Calculated properties

compound  space group  method  5p orbital population per Sn atom (occupied states)  occupied Sn 5p band centre relative to EF [eV]
tetragonal LaMg6Sn2 intermetallic  P4/mmm, #123  r2SCAN meta-GGA  3.6  -2.62